- YHfSbO6 (P-31c): DFT (r2SCAN) average frequency weighted by the Y partial VDOS 169 cm⁻¹, average frequency weighted by the Hf partial VDOS 154 cm⁻¹, average frequency weighted by the Sb partial VDOS 243 cm⁻¹, average frequency weighted by the O partial VDOS 449 cm⁻¹
- Zn₂NiTeO₆ (C2/c, no. 15): r²SCAN+U Ni-projected spin moment magnitude from a calculation with spin-orbit coupling 1.67 μB, net spin moment with SOC 2.00 μB per formula unit